Simulation summary

We ran DFT (PBEsol) on Al2GaBP4 (Cm) and found that its unit-cell volume (16 atoms) is 287.3 Å³.